{"compound": "In2GeSe5", "space_group": "No. 36", "method": "r2SCAN+rVV10", "cell volume [Å³]": 900.5, "number of formula units Z": 4}
{"compound": "Ni2Ir2Cu", "space_group": "No. 2", "method": "r2SCAN", "cell volume (Z = 2) [Å³]": 122.7}
{"compound": "In2GeS4", "space_group": "No. 119", "method": "r2SCAN", "cell volume (Z = 2) [Å³]": 302.5, "volume per atom [Å³]": 21.61}
{"compound": "WV3N4", "space_group": "P-3m1", "method": "PBEsol", "cell volume (8 atoms) [Å³]": 70.44}
{"compound": "Li2LaYS4", "space_group": "No. 119", "method": "HSE06", "cell volume (Z = 2) [Å³]": 355.3}
{"compound": "Ga2CO", "space_group": "No. 156", "method": "MACE-MPA-0 (machine-learned potential)", "cell volume [Å³]": 50.75, "number of atoms in the cell": 4}
{"compound": "SnSi4C2Ge3", "space_group": "No. 44", "method": "HISS", "cell volume [Å³]": 339.6, "number of formula units Z": 2}
{"compound": "δ-MoN", "space_group": "P63mc", "method": "rVV10", "cell volume (16 atoms) [Å³]": 166.9}
{"compound": "LaTaON2", "space_group": "Pna21", "method": "r2SCAN", "cell volume (Z = 4) [Å³]": 266.2, "volume per atom [Å³]": 13.31}
{"compound": "Ge3SiO8", "space_group": "No. 10", "method": "LDA", "cell volume [Å³]": 104.6, "number of formula units Z": 1}
{"compound": "Tl2PbTa2O7", "space_group": "No. 139", "method": "r2SCAN", "cell volume [Å³]": 367.2, "number of atoms in the cell": 24}
{"compound": "AgCu3Al3", "space_group": "R3m", "method": "r2SCAN", "cell volume (hexagonal axes) [Å³]": 295.8, "number of atoms in the cell": 21}